{"compound": "Gd3Ni2Au", "space_group": "No. 62", "method": "PBE+U", "cell volume per atom [Å³/atom]": 22.2}
{"compound": "V2OH2F2", "space_group": "No. 15", "method": "r²SCAN", "remark": "doubtful: two programs disagree under PBEsol", "direction-averaged hole mass mh (harmonic mean) [m₀]": 3.820}
{"compound": "Ca2AlTaO6", "space_group": "No. 99", "method": "r²SCAN", "calculated VBM–CBM gap [eV]": 3.29}
{"compound": "quartz (silica)", "space_group": "No. 154", "system": "F_O-Hf_Si pair", "method": "HSE06", "remark": "the host may rearrange around F_O(0)", "E_bind (> 0 is attractive) for neutral defects [eV]": 0.55}